Computed values

Calculations on an aluminum-on-beryllium substitution (Al$_{Be}$) in monoclinic Be$_2$MgS$_3$ (Cc) (4a site (0.5, 0.24, 0.99), most favorable growth conditions for the defect) with r2SCAN with HSE06 band edges yield a formation energy with Fermi level in mid gap of -0.43 eV.
With r2SCAN + SOC, we obtain for hole transport in tetragonal Ag$_3$PSe$_4$ (I$\bar{4}$2m) (remark: The undoped crystal's own electrons and holes change the coefficient by 10 μV/K or more up to 10¹⁸ per cm³ at 600 K and up to 10¹⁹ at 900 K, and the second set's often at heavier doping and lower temperature too. Those values, of which some even have their sign reversed, hang on the gap, and on giving electrons and holes the same relaxation time. r2SCAN usually makes a gap too narrow. HSE06 gives these bands a gap of 1.29 eV) a Seebeck coefficient at 300 K (doping 1e+18 per cm³) of 660 μV/K, a Seebeck coefficient at 300 K (doping 1e+19 per cm³) of 462 μV/K, a Seebeck coefficient at 300 K (doping 1e+20 per cm³) of 269 μV/K and a Seebeck coefficient at 300 K (doping 1e+21 per cm³) of 110 μV/K.
Calculations on tetragonal Ag$_5$CuF$_8$ (I$\bar{4}$) with r2SCAN yield an energy above hull of 23 meV/atom, a cohesive energy of 3.14 eV/atom and a density of 6.85 g/cm³.
Calculations on the (061) surface plane of orthorhombic B$_2$Re$_2$Ta$_3$ (Cmmm) with r2SCAN yield a work function of 4.8 eV.